DFT results

HSE06 predicts that Rb2LaMg3F12 (#166) has a largest sphere-integrated F moment magnitude of 0.15 μ_B.

HSE06 gives ZnMnTeO6 (P-31c) a largest sphere-integrated Mn moment magnitude of 2.61 μ_B.